Simulation summary

[r2SCAN] Mg4IrPd3 (space group P4/mmm): modulus of rigidity (G) = 52.4 GPa, elastic modulus = 137 GPa, lateral contraction ratio ν = 0.30, calculated density = 8.24 g/cm³, bulk modulus −V(∂P/∂V) = 117 GPa, universal elastic anisotropy (AU) = 0.95
[r2SCAN] Y4GeSe2S (space group P2/m): modulus of rigidity (G) = 52.0 GPa, elastic modulus = 128 GPa, lateral contraction ratio ν = 0.23, calculated density = 5.40 g/cm³, bulk modulus −V(∂P/∂V) = 80.2 GPa, universal elastic anisotropy (AU) = 0.80
[r²SCAN+rVV10] Ba6PdS5 (space group C2/m): modulus of rigidity (G) = 24.8 GPa, elastic modulus = 62.5 GPa, lateral contraction ratio ν = 0.26, calculated density = 4.61 g/cm³, bulk modulus −V(∂P/∂V) = 43.8 GPa, universal elastic anisotropy (AU) = 0.90
[r2SCAN] Ca2TaNbN4 (space group P2/m): modulus of rigidity (G) = 153 GPa, elastic modulus = 368 GPa, lateral contraction ratio ν = 0.21, calculated density = 7.06 g/cm³, bulk modulus −V(∂P/∂V) = 209 GPa, universal elastic anisotropy (AU) = 0.09
[r2SCAN] FeCoB2 (space group Pmn21): modulus of rigidity (G) = 145 GPa, elastic modulus = 368 GPa
[r2SCAN] CaNi5Ge3 (space group P4/mbm): modulus of rigidity (G) = 56.6 GPa, elastic modulus = 148 GPa, lateral contraction ratio ν = 0.30, calculated density = 7.28 g/cm³, bulk modulus −V(∂P/∂V) = 125 GPa
[r²SCAN+rVV10] AlHS (space group Pnnm): modulus of rigidity (G) = 19 GPa, elastic modulus = 42 GPa
[r²SCAN+rVV10] silicon monotelluride (space group R-3m): modulus of rigidity (G) = 24 GPa, elastic modulus = 59 GPa
[r2SCAN] TiCo3Al2 (space group Cmmm): modulus of rigidity (G) = 119 GPa, elastic modulus = 290 GPa, lateral contraction ratio ν = 0.22, calculated density = 6.40 g/cm³, bulk modulus −V(∂P/∂V) = 173 GPa, universal elastic anisotropy (AU) = 0.15
[r²SCAN+U] Ni2FeO4 (space group Fd-3m): modulus of rigidity (G) = 56.0 GPa, elastic modulus = 153 GPa, lateral contraction ratio ν = 0.37, calculated density = 5.60 g/cm³, bulk modulus −V(∂P/∂V) = 194 GPa, universal elastic anisotropy (AU) = 1.2
[r²SCAN+U] GaCrRuO6 (space group P42nm): modulus of rigidity (G) = 106 GPa, elastic modulus = 277 GPa, lateral contraction ratio ν = 0.31, calculated density = 5.87 g/cm³, bulk modulus −V(∂P/∂V) = 237 GPa, universal elastic anisotropy (AU) = 2.0
[r2SCAN] Sr4Ru3O10 (space group I4/mmm): modulus of rigidity (G) = 87.7 GPa, elastic modulus = 224 GPa, lateral contraction ratio ν = 0.27, calculated density = 6.19 g/cm³, universal elastic anisotropy (AU) = 0.42
[r2SCAN] CaLaGa3OS6 (space group P21): modulus of rigidity (G) = 31.1 GPa, elastic modulus = 79.7 GPa, lateral contraction ratio ν = 0.28, calculated density = 3.76 g/cm³, bulk modulus −V(∂P/∂V) = 60.8 GPa, universal elastic anisotropy (AU) = 0.12
[r2SCAN] Zr7IrO16 (space group P1): modulus of rigidity (G) = 80 GPa, elastic modulus = 200 GPa
[r²SCAN+rVV10] Zr3TiO8 (space group P21): modulus of rigidity (G) = 85.1 GPa, elastic modulus = 220 GPa
[r²SCAN+rVV10] CsCu3Se2 (space group C2/m): modulus of rigidity (G) = 18 GPa, elastic modulus = 48 GPa
[r2SCAN] Th2BeGa2Si3 (space group P63/mmc): modulus of rigidity (G) = 48 GPa, elastic modulus = 125 GPa
[r2SCAN] Y2Co2Al (space group C2/c): modulus of rigidity (G) = 33.2 GPa, elastic modulus = 87.8 GPa, lateral contraction ratio ν = 0.32, calculated density = 5.71 g/cm³, bulk modulus −V(∂P/∂V) = 81.9 GPa, universal elastic anisotropy (AU) = 0.22
[r2SCAN] MgMn6Ge6 (space group Cmmm): modulus of rigidity (G) = 58 GPa, elastic modulus = 138 GPa
[r2SCAN] Zr2NiGeSi (space group C2/m): modulus of rigidity (G) = 75.4 GPa, elastic modulus = 195 GPa, lateral contraction ratio ν = 0.29, calculated density = 6.93 g/cm³, bulk modulus −V(∂P/∂V) = 157 GPa, universal elastic anisotropy (AU) = 0.73
[r2SCAN] CaLa12In3 (space group P4/mmm): modulus of rigidity (G) = 16.7 GPa, elastic modulus = 42.1 GPa, lateral contraction ratio ν = 0.26, calculated density = 6.22 g/cm³, bulk modulus −V(∂P/∂V) = 29.4 GPa, universal elastic anisotropy (AU) = 0.58
[r2SCAN] HfNbC2 (space group R-3m): modulus of rigidity (G) = 208 GPa, elastic modulus = 500 GPa, lateral contraction ratio ν = 0.20, calculated density = 10.4 g/cm³, bulk modulus −V(∂P/∂V) = 280 GPa, universal elastic anisotropy (AU) = 0.08
[r2SCAN] Gd5Y3O12 (space group C2): modulus of rigidity (G) = 61 GPa, elastic modulus = 161 GPa
[r2SCAN] Ba4IrO6(O2) (space group P3121): modulus of rigidity (G) = 38 GPa, elastic modulus = 101 GPa